Calculated properties

Ge (110) covered by TaC by r2SCAN → interfacial energy 1.49 J/m²